- trigonal Al2 Ga1 P3 (P3m1, #156): PBEsol unit-cell volume 121.9 Å³, number of formula units Z 1
- Cs2SeF4Cl2 (I4/m): PBEsol unit-cell volume 511.7 Å³, number of atoms in the cell 18
- cubic Al1 Cu1 Ga1 Pt1 (F-43m, #216): HSEsol+SOC unit-cell volume (Z = 4) 217.6 Å³
- monoclinic Li1 Na2 O4 Rh1 (P2/m, #10): r2SCAN unit-cell volume (Z = 1) 83.36 Å³
- NbTe (P-6m2): MACE-MPA-0 (machine-learned potential) unit-cell volume 41.80 Å³, number of formula units Z 1
- monoclinic Cu2 In3 Sr3 (C2/m, #12): r2SCAN unit-cell volume (16 atoms) 449.8 Å³, volume per atom 28.11 Å³
- trigonal Al3 As1 P1 Sb1 (P3m1, #156): PET-OMat-S (machine-learned potential) unit-cell volume (Z = 1) 148.0 Å³
- tetragonal Cu1 N1 Sr1 (P4₂/mmc, #131): LDA unit-cell volume (Z = 2) 97.78 Å³